Computed values

With DD-r2SCANH, we obtain for MgCd3O4 (P-43m, cubic) a computed band gap of 2.43 eV. Calculations on the P 2p3/2 XPS peak of hexagonal MoP with hybrid DFT (HSE06) yield a binding energy with respect to E_F of 129.37 eV. With vdW-DF3-opt1, we obtain for a neutral missing Ag atom (VAg) in Ca2AgIn8 (P4/mmm, tetragonal) (44-atom host supercell, chemical potentials taken from the elemental phases) (remark: doubtful: it includes the strain energy of another functional's geometry) a formation enthalpy of 0.37 eV. With r2SCAN+rVV10, we obtain for InGa7Sb8 (F-43m, cubic) an elongation of the Wulff shape of 1, a flatness of the equilibrium crystal habit of 1, an average surface energy of the equilibrium crystal shape of 0.68 J m⁻², an energy of formation of a 5 nm nanocrystal of -0.040 eV per atom and a sphericity of the Wulff shape of 0.95. With r2SCAN+rVV10 with HSE06 band edges, we obtain for N on Te's site in wurtzite MgTe (P63mc) an unpaired-spin count for q = +3 of 0.00, an unpaired-spin count for q = 0 of 1 and an unpaired-spin count for q = -1 of 0.00. Calculations on Ni2Pd8Ag (C2/m, monoclinic) with DFT (r2SCAN) yield a density ρ of 11.2 g/cm^3. Calculations on BaEr2Si3O10 (P21/m, monoclinic) with DFT (r2SCAN) yield a B/G of 2.29, a longitudinal acoustic velocity of 5.49 km s⁻¹, a transverse speed of sound of 2.88 km s⁻¹, a Debye-averaged speed of sound of 3.23 km s⁻¹, a T_Debye of 405 K and a minimum lattice thermal conductivity κ_min of 1.1 W/(m K). Calculations on Li10Zn4O9 (P42/nmc, tetragonal) (at 300 kelvin) with DFT (r2SCAN) yield a phonon thermal conductivity along the a axis of 5.1 W/(m K), a phonon thermal conductivity along b of 5.1 W/(m K) and a κ_L,c of 6.8 W/(m K). Calculations on the Cr 2p3/2 XPS peak of Cr2O3 (R-3c, rhombohedral) with hybrid DFT (HSE06) yield a binding energy below the valence band edge of 573.00 eV. With r2SCAN shifted to the HSE06 gap, we obtain for Li4GeSiO6 (C2, monoclinic) a static refractive index n(0) of 1.73, an ε_∞ of 3.00, a real refractive index (589 nm) of 1.75, a long-wavelength birefringence of 0.037, an optical anisotropy Δn (589 nm) of 0.039 and an Abbe value of 76. Calculations on Ti2ZnIn (P4/mmm, tetragonal) with DFT (PBEsol) yield a density ρ of 6.89 g/cm^3, a signed distance to the hull of all other phases (positive above) of 10 meV/atom and a N(E_F) of 1.11 per eV per atom. With DFT (r2SCAN), we obtain for Na3Ca2SbS6 (C2/m, monoclinic) a conduction-band effective mass 15° off the bc-plane normal of 0.55 m_e, an electron effective mass along the b axis of 0.68 m_e and a m_e* at 15° from c of 1.2 m_e. With optB86b-vdW, we obtain for Cu3Mg (Pm-3m, cubic) (lattice fixed to that of Cu3Ag) (remark: doubtful) an average Fermi velocity of 10.53 10⁵ m/s. Calculations on HfTaGe4 (C2/m) with hybrid DFT (HSE06) yield a V/N of 17.0 Å^3/atom. Calculations on the B2 PrHg (100)/rock-salt NbN (100) interface with r2SCAN+rVV10 yield a work of separation per unit area of 1.94 J m⁻² and a shortest interfacial contact distance of 2.46 Å. Calculations on Na2PtS2 (Cmc21) with DFT (r2SCAN) yield a square of the largest thickness-shear coupling factor k of 0.4 %, a largest thin-film piezoelectric coefficient e_31,f of 0.10 C m⁻² and a highest figure of merit for piezoelectric energy harvesting of 0.14 GPa.